Calculated properties

We ran r2SCAN + spin-orbit coupling on K2PdS2 (Immm) (remark: The undoped crystal's own electrons and holes change the coefficient by 10 μV/K or more up to 10¹⁸ per cm³ at 900 K, and the second set's often at heavier doping and lower temperature too. Those values hang on the gap, and on giving electrons and holes the same relaxation time. r2SCAN usually makes a gap too narrow. HSE06 gives these bands a gap of 2.24 eV) and found that its intrinsic thermopower at 900 K is -361 μV K⁻¹.
We ran r2SCAN + spin-orbit coupling on zinc orthostannate (Cmmm, no. 65) (remark: The undoped crystal's own electrons and holes change the coefficient by 10 μV/K or more up to 10¹⁸ per cm³ at 900 K, and the second set's often at heavier doping and lower temperature too. Those values hang on the gap, and on giving electrons and holes the same relaxation time. r2SCAN usually makes a gap too narrow. HSE06 gives these bands a gap of 2.49 eV) and found that its intrinsic thermopower at 900 K is -584 μV K⁻¹.